[r2SCAN] TbFeAl (Amm2): cell volume V = 447.4 Å³, number of atoms in the cell = 24
[LDA] Co7Ti4Ge6 (No. 229): cell volume V = 419.1 Å³, number of atoms in the cell = 34
[MACE-MPA-0 (machine-learned potential)] BiIrSr2O6 (No. 2) (remark: not the ground state): cell volume V = 147.1 Å³, number of atoms in the cell = 10
[PET-OMAD-S (machine-learned potential)] Ti2S (No. 194): cell volume V (Z = 2) = 92.92 Å³, volume per atom = 15.49 Å³
[r2SCAN+rVV10] BiTaO4 (Pnna): cell volume V = 328.1 Å³, number of formula units Z = 4
[SevenNet-l3i5+D3(BJ) (machine-learned potential)] Al4TeSe2S (No. 156): cell volume V = 205.2 Å³, number of formula units Z = 1
[PBE] SnAl2MgO6 (No. 155): cell volume V (hexagonal axes, Z = 3) = 295.5 Å³, volume per atom = 9.850 Å³
[mBEEF] Pt2HfCa (No. 123): cell volume V (Z = 1) = 79.03 Å³